r²SCAN+rVV10 gives Ag3Te2S in #63 a formation energy of -0.02 eV per atom.
HSE predicts that Bi3Cd2Mg2K in #166 has a formation energy of -0.31 eV per atom.
r²SCAN gives ScSiO2N in C2/m a formation energy of -2.71 eV per atom.
r²SCAN predicts that Cu3Ni in #10 has a formation energy of 0.07 eV per atom.
r²SCAN+rVV10 gives TiPdS2 in #2 a formation energy of -1.12 eV per atom.
r²SCAN+rVV10 gives InCuRhNb in #216 a formation energy of -0.28 eV per atom.
r²SCAN predicts that Rh5Ti2Ge in #55 has a formation energy of -0.85 eV per atom.
r²SCAN predicts that Pd2Pt5W in #69 (remark: doubtful: it includes the strain energy of another functional's geometry) has a formation energy of -0.18 eV per atom.
r²SCAN gives ordered ScCd0.2Zn0.8 in #123 a formation energy of -0.39 eV per atom.
r²SCAN gives VTaLa2N5 in #4 a formation energy of -1.47 eV per atom.
GGA-PBEsol gives V3NbPt4 in #139 a formation energy of -0.59 eV per atom.
r²SCAN gives TiNb2Se in P4/nmm a formation energy of -0.64 eV per atom.
LDA gives Ni2Rh2Al5Si3 in Fmm2 (remark: doubtful: it includes the strain energy of another functional's geometry) a formation energy of -0.60 eV per atom.
mBEEF predicts that HfFeCu4 in F-43m has a formation energy of -0.01 eV per atom.
r²SCAN+rVV10 gives NbSeSBr2 in #2 a formation energy of -0.95 eV per atom.
LAK gives ZnMg2P2 in #11 a formation energy of -0.61 eV per atom.